r²SCAN+rVV10 gives face-centered cubic Au(100) with an orthorhombic SrZrO3(010) overlayer (remark: this method missed its lab check) an electronic permittivity of the film along the normal of 4.25.

r²SCAN+rVV10 predicts that hexagonal Ru(0001) with a TiO2(101) [P4_2/mnm] overlayer (remark: carriers leaked into the film; this method missed its lab check) has an electronic permittivity of the film along the normal of 7.48.

r²SCAN+rVV10 gives R-3c Ga2O3(0001) on Fm-3m Ag(111) (remark: this method missed its lab check) an electronic permittivity of the film along the normal of 3.95.

r²SCAN+rVV10 predicts that cubic RuAl(111) with a hexagonal BN(0001) overlayer (remark: this method missed its lab check) has an electronic permittivity of the film along the normal of 2.72.